First-principles data

compound & space group & system & theory & remark & calculated band gap [eV] & experiment \\
\hline
Cd$_2$Sn$_2$SeTe$_3$ & I4/mmm, no. 139 & at the lattice parameters of Sn$_2$Ge$_2$SeTe$_3$ & r2SCAN & - & 0.00 & - \\
zinc-blende CdTe & F-43m & - & GLLB-SC & - & 1.33 & band gap = 1.44 eV (298 K) \\
AgLaAsO & P4/nmm, no. 129 & - & HSE06 & - & 0.00 & - \\
Ba3Sr3O2Se4 & C2 & - & HSE12 & - & 2.97 & - \\
SnInKP$_2$ & R3m, no. 160 & - & HSE06 & - & 1.23 & - \\
tin tetrahydride (SnH$_4$) & C2/c, no. 15 & - & HSE06 & - & 6.05 & - \\
RbKRh2O4 & P-6m2 & - & HSE06 & - & 3.19 & - \\
MgLi$_2$Si & F$\bar{4}$3m, no. 216 & - & PBEsol+D3 & doubtful: the gap is so narrow that the bands may be crossed or inverted & 0.02 & - \\
Np$_2$NaF$_9$ & Pnma, no. 62 & - & HSE06 & - & 3.73 & - \\
Bi$_4$GeS$_7$ & P$\bar{3}$m1, no. 164 & - & HSE06 & - & 1.26 & - \\
lithium azide (LiN$_3$) & R$\bar{3}$m, no. 166 & +1.12% shear, axes [0001] and [1$\bar{1}$00] & HSEsol & - & 4.76 & - \\
HfTi3N2 & P-3m1 & - & HSE06 & - & 0.00 & - \\
BiYTl$_2$S$_4$ & Imma, no. 74 & - & PBEsol & - & 0.00 & - \\
V$_2$Zr & P6/mmm, no. 191 & - & HSE06 & - & 0.00 & V2Zr (Fd-3m): band gap = 0 eV (a metal, no gap) \\
TiTeO$_4$ & Pna2$_1$, no. 33 & - & r²SCANh & - & 3.19 & - \\
Ac$_2$NI$_2$Cl & Ibam, no. 72 & - & HSE06 & - & 3.61 & - \\
Co$_3$FeCa$_2$Si$_2$P$_2$ & C2, no. 5 & +2.4% biaxial strain parallel to (001), zero out-of-plane strain & r2SCAN & - & 0.00 & - \\
ordered SrMg$_{0.25}$Zn$_{0.75}$ & Pmm2, no. 25 & - & r2SCAN & - & 0.00 & - \\
W$_5$Ta & Cmmm, no. 65 & -2.4% uniaxial deformation along [001] & HISS & - & 0.00 & - \\
B$_2$Al$_4$N$_5$As & P3m1, no. 156 & - & HSE06 & - & 0.00 & - \\
alpha-Zr & P63/mmc & - & r2SCAN & - & 0.00 & band gap = 0 eV (hexagonal, a metal, no gap) \\
Sn$_2$Cd$_2$As$_3$Sb & P1, no. 1 & - & PBEsol+D3 & - & 0.00 & - \\
Nb10Mo & C2/m & - & PBEsol & - & 0.00 & - \\
NbZrSiGe & Pmmm, no. 47 & - & optB88-vdW & - & 0.00 & - \\